Computed values

r²SCAN predicts that InTlF3 (I4/mmm) has an average partial charge on thallium by Bader partitioning of 0.87 e, an average partial charge on indium by Bader partitioning of 1.54 e and an average partial charge on fluorine by Bader partitioning of -0.80 e.

r²SCAN+rVV10 gives antimony arsenide (C2/m) an average partial charge on antimony by Bader partitioning of 0.28 e and an average partial charge on arsenic by Bader partitioning of -0.28 e.

r²SCAN+U gives Cu6Cs7F19 (P21/c) an average partial charge on cesium by Bader partitioning of 0.93 e, an average partial charge on copper by Bader partitioning of 1.40 e and an average partial charge on fluorine by Bader partitioning of -0.78 e.

r²SCAN gives Ru6ScAs4 (P-6m2) an average partial charge on scandium by Bader partitioning of 1.67 e, an average partial charge on ruthenium by Bader partitioning of -0.13 e and an average partial charge on arsenic by Bader partitioning of -0.23 e.

r²SCAN gives InLa4Si3 (Pmm2) an average partial charge on lanthanum by Bader partitioning of 1.24 e, an average partial charge on indium by Bader partitioning of -1.03 e and an average partial charge on silicon by Bader partitioning of -1.31 e.

r²SCAN predicts that LiNiN (Pmc21) has an average partial charge on lithium by Bader partitioning of 0.88 e, an average partial charge on nickel by Bader partitioning of 0.50 e and an average partial charge on nitrogen by Bader partitioning of -1.38 e.

r²SCAN predicts that Zr2S (Pnma) has an average partial charge on zirconium by Bader partitioning of 0.83 e and an average partial charge on sulfur by Bader partitioning of -1.66 e.

r²SCAN gives Rh2NiSi (Fm-3m) an average partial charge on rhodium by Bader partitioning of -0.54 e, an average partial charge on nickel by Bader partitioning of 0.31 e and an average partial charge on silicon by Bader partitioning of 0.77 e.

r²SCAN predicts that U3InLi3Se8 (R-3m) has an average partial charge on lithium by Bader partitioning of 0.91 e, an average partial charge on indium by Bader partitioning of 1.21 e, an average partial charge on uranium by Bader partitioning of 1.89 e and an average partial charge on selenium by Bader partitioning of -1.20 e.

r²SCAN gives Fe5Pt6Ge (Immm) an average partial charge on iron by Bader partitioning of 0.77 e, an average partial charge on platinum by Bader partitioning of -0.74 e and an average partial charge on germanium by Bader partitioning of 0.59 e.

r²SCAN predicts that UPuFeRu (F-43m) has an average partial charge on uranium by Bader partitioning of 0.64 e, an average partial charge on plutonium by Bader partitioning of 0.27 e, an average partial charge on iron by Bader partitioning of -0.01 e and an average partial charge on ruthenium by Bader partitioning of -0.90 e.

r²SCAN predicts that Sn2PtRhLa (P4/nmm) has an average partial charge on lanthanum by Bader partitioning of 1.64 e, an average partial charge on rhodium by Bader partitioning of -0.83 e, an average partial charge on platinum by Bader partitioning of -1.55 e and an average partial charge on tin by Bader partitioning of 0.37 e.